UNiSi (uranium nickel silicide) (Pnma), compare: mixture
functional: PBEsol against the same mixture
formation energy with respect to competing phases (PBEsol): -10 meV atom⁻¹

Ag-Al compound AgAl (P2₁3), compare: mixture
functional: PBEsol against the same mixture
formation energy with respect to competing phases (PBEsol): 14 meV atom⁻¹

KBaNbO₄ (potassium barium niobium oxide) (C2/m), compare: mixture
functional: PBEsol against the same mixture
formation energy with respect to competing phases (PBEsol): 27 meV atom⁻¹

LaNiAl4 (Cmcm), compare: mixture
functional: PBEsol against the same mixture
formation energy with respect to competing phases (PBEsol): 7 meV atom⁻¹

NaPbF₃ (sodium lead fluoride) (R3c), compare: mixture
functional: PBEsol against the same mixture
formation energy with respect to competing phases (PBEsol): 11 meV atom⁻¹

TaRhP (Pnma), compare: mixture
functional: PBEsol against the same mixture
formation energy with respect to competing phases (PBEsol): -11 meV atom⁻¹

NiHg (Pm-3m), compare: mixture
functional: PBEsol against the same mixture
formation energy with respect to competing phases (PBEsol): 140 meV atom⁻¹

K₂CuAuI₄ (potassium copper gold iodide) (Fmm2), compare: mixture
functional: PBEsol against the same mixture
formation energy with respect to competing phases (PBEsol): 68 meV atom⁻¹